Calculations on hexagonal Ca6InN5 (calcium indium nitride) [P63/mcm, No. 193] with r²SCAN yield an indium 5s occupation number per atom of 1.0, an occupied In 5s band center relative to the valence band maximum of -6.35 eV, an indium 5p occupation number per atom of 1.7, an occupied In 5p band center relative to the valence band maximum of -4.19 eV, a nitrogen 2p occupation number per atom of 4.7 and an occupied N 2p band center relative to the valence band maximum of -0.89 eV.
Calculations on Y5Ga2As [I4/mcm] with r²SCAN yield a bare plasma frequency ωpl of 2.08 eV, a √⟨v_F²⟩ of 2.55 ×10⁵ m/s, a ρ0 × λ of 31.1 ×10⁻¹⁶ Ω m², a smallest principal plasma frequency of 1.96 eV, a maximum plasma frequency of 2.29 eV and a ρ × λ (best axis) of 25.5 ×10⁻¹⁶ Ω m².
Calculations on the (001) surface plane of monoclinic Sr4RhPt intermetallic [C2/c, No. 15] (5.6 Å slab) with vdW-DF2 yield a density of states N(E) averaged over approximately EF ± 0.2 eV of 0.658 states/eV per atom.
With vdW-DF-cx, we obtain for trigonal ZrNi2As2 (zirconium nickel arsenide) [P-3m1, No. 164] a V/N of 16.1 Å³ per atom.
Calculations on a Si substitutional on vanadium (Si_{V}) in monoclinic SrSnV2O8 (strontium tin vanadium oxide) [C2/c, No. 15] with r2SCAN with HSE06 band edges yield an E_ZPL (electron capture, initial charge 0) of 3.18 eV, a Franck–Condon relaxation energy on electron trapping by the 0 charge state of 1.21 eV, an average phonon energy ⟨ħω⟩ for electron trapping at a defect of charge 0 of 65 meV, a lower limit of the Huang-Rhys parameter for electron capture at q = 0 of 18.6, a classical energy barrier to non-radiative electron capture by the defect in charge state 0 of 0.79 eV and an Eem (radiative e⁻ capture, initial charge 0) of 1.96 eV.
Calculations on the neutral In self-interstitial (In_{i}) in tetragonal Mg2HfIn intermetallic [P4/mmm, No. 123] (32 atoms/cell) with r²SCAN yield a density of states N(E) averaged over approximately EF ± 0.4 eV of 0.359 states/eV per atom.
Calculations on tetragonal InS (indium sulfide) [I4/mmm, No. 139] with HSE06 + spin-orbit coupling yield an intrinsic carrier concentration at 300 K of 8.7e+13 cm^-3, an intrinsic carrier concentration at 600 K of 1.2e+17 cm^-3 and an intrinsic carrier concentration at 900 K of 1.8e+18 cm^-3.
With r²SCAN, we obtain for trigonal Mg5VO6 (magnesium vanadium oxide) [P-3m1, No. 164] a density of 3.96 g cm⁻³, an energy relative to competing phases of 6 meV per atom and a cohesive energy of 5.37 eV per atom.